Task: estimate the hybrid DFT (HSE06) result for Ag2Te4O11 (space group P-1) (remark: without LO-TO splitting).
Answer: highest optical phonon frequency at Γ 821 cm⁻¹

Q: What does r²SCAN+rVV10 give for Ac₂I₂Sn (space group R3̄m)?
A: The formation energy is -1.41 eV per atom.